| formula | symmetry | method | result |
|---|---|---|---|
| orthorhombic calcium silver silicide (CaAgSi) | Imm2 | r²SCAN | mean Bader atomic volume of calcium 13.6 Å3; mean Bader atomic volume of silver 24.3 Å3; mean Bader atomic volume of silicon 23.7 Å3 |
| C12H10N4O2 | P21/c | r²SCAN+rVV10 | mean Bader atomic volume of carbon 8.8 Å3; mean Bader atomic volume of hydrogen 5.2 Å3; mean Bader atomic volume of oxygen 17.7 Å3; mean Bader atomic volume of nitrogen 13.7 Å3 |
| monoclinic Zr₂Nb₄C₃Sb₃ | C2/c | r²SCAN | mean Bader atomic volume of zirconium 13.1 Å3; mean Bader atomic volume of niobium 13.9 Å3; mean Bader atomic volume of carbon 13.1 Å3; mean Bader atomic volume of antimony 26.2 Å3 |
| MnCl2 | P-3m1 | r²SCAN+U+rVV10 | mean Bader atomic volume of manganese 11.2 Å3; mean Bader atomic volume of chlorine 28.6 Å3 |
| monoclinic UOIBr | Pc | r²SCAN+rVV10 | mean Bader atomic volume of uranium 18.3 Å3; mean Bader atomic volume of oxygen 11.6 Å3; mean Bader atomic volume of iodine 39.7 Å3; mean Bader atomic volume of bromine 33.6 Å3 |
| trigonal magnesium platinum iridium oxide (MgPtIrO₆) | P3̄1c | r²SCAN | mean Bader atomic volume of magnesium 5.0 Å3; mean Bader atomic volume of platinum 12.2 Å3; mean Bader atomic volume of iridium 10.7 Å3; mean Bader atomic volume of oxygen 12.0 Å3 |
| hexagonal Co-Zn compound Co₅Zn | P6̄2m | r²SCAN | mean Bader atomic volume of cobalt 11.1 Å3; mean Bader atomic volume of zinc 10.9 Å3 |
| tetragonal La-Zr-Ag compound LaZr₂Ag | P4mm | r²SCAN | mean Bader atomic volume of lanthanum 27.2 Å3; mean Bader atomic volume of zirconium 22.9 Å3; mean Bader atomic volume of silver 25.6 Å3 |
| tetragonal Ba-In-Sn compound Ba₂In₇Sn | P4̄m2 | r²SCAN | mean Bader atomic volume of barium 30.7 Å3; mean Bader atomic volume of indium 30.4 Å3; mean Bader atomic volume of tin 33.2 Å3 |
| Pd | I4/mmm | r²SCAN | mean Bader atomic volume of palladium 15.0 Å3 |
| monoclinic Sc₆BTe₅ | C2/m | r²SCAN | mean Bader atomic volume of scandium 12.3 Å3; mean Bader atomic volume of boron 24.7 Å3; mean Bader atomic volume of tellurium 38.2 Å3 |
| hexagonal cerium copper silicide (CeCuSi) | P6₃/mmc | r²SCAN | mean Bader atomic volume of cerium 21.1 Å3; mean Bader atomic volume of copper 17.2 Å3; mean Bader atomic volume of silicon 23.1 Å3 |